Simulation summary

With r2SCAN meta-GGA, we obtain for LuZnAl [Imma, no. 74] (at the lattice parameters of LaZnAl) a Drude plasma energy (mean over directions) of 5.223 eV and a resistivity times mean free path, ρλ (mean over directions) of 12.16 10⁻¹⁶ Ω m².